Computed values

At the PBE level, PbZnSSe in P3m1 shows a conventional cell volume of 116.2 Å³ and a number of atoms in the cell of 4.